## In1 Rb2 Sc1 Se4 (space group I-42m)
LDA results
volume of the unit cell (Z = 2): 442.7 Å³
volume per atom: 27.67 Å³

## In3 Sb1 Se2 (space group P3m1)
r2SCAN+rVV10 results
volume of the unit cell: 187.0 Å³
number of formula units Z: 1